Computed values

Crystal	Symmetry	Case	Theory	Remark	Result
Zr5Sb3S	#193	antimony-121 Mössbauer spectra	DFT-r2SCAN	-	isomer shift against InSb (Sb) 1.82 mm/s; quadrupole coupling (Sb) -6.51 mm/s; field gradient Vzz (Sb) 14.9 ×10²¹ V/m²; field gradient's asymmetry (Sb) 0.22
AuGeSeS2	#12	-	rVV10	-	volume 23.9 Å³/atom
Re3Ga	#225	lattice fixed to that of Mn3Ga	DFT-r2SCAN	doubtful	lowest optical phonon at the zone centre (negative if imaginary) 60.79 cm⁻¹
fct FePt	-	u: 2.1, j: 0.82, double counting: fixed, bands: r2scan, kelvin: 600	r²SCAN+DMFT at 600 K with U = 2.1 eV, J = 0.82 eV and a fixed double counting	-	magnetic ions' share of the states at the poorer edge of the gap by DMFT, taken as 0 if there is no gap or a wide band sets it 0.00 %
MgLa2Al	#123	-	DFT-PBEsol	-	volume 28.0 Å³/atom
Ba2PdS	R-3m	-	MACE-MPA-0 (machine-learned potential)	-	formation energy -1.19 eV/atom
amorphous Ge29Sb19Te23Se29 (at.%)	-	-	r²SCAN+rVV10	a learned potential made the glass; its conductivities tend to be high	Cahill-Pohl minimum thermal conductivity at 300 K 0.29 W/(m K); Cahill-Pohl minimum thermal conductivity at high temperature 0.30 W/(m K); longitudinal speed of sound 2.47 km/s; transverse speed of sound 1.35 km/s
Pd2ZnSi2	#12	-	DFT-r2SCAN	-	colour CIELAB (L*) 79; colour CIELAB (a*) 1; colour CIELAB (b*) 4; colour CIELAB (C*) 4
Rb3ScCr2Se6	#12	-	r²SCAN+rVV10	-	band centre from the valence band top (filled shells, Se 4p) -2.25 eV
VPt2Se3Te3	#157	-	r²SCAN+D3(BJ)	-	volume 23.2 Å³/atom
V4Ru5Ir	#12	-	DFT-r2SCAN	-	formation energy -0.32 eV/atom
Sr3Al2SnO9	#164	-	DFT-HSE06	-	sizes of the largest moments within atomic spheres (O) 0.39 μB